Crystal	Symmetry	Functional	Result
TaNb₂Co₂Mo	Cmmm	DFT-LDA	volume of the unit cell (12 atoms) 170.6 Å³
Sc₂HfN₃	P-3m1	r2SCAN meta-GGA	volume of the unit cell 68.58 Å³; number of atoms in the cell 6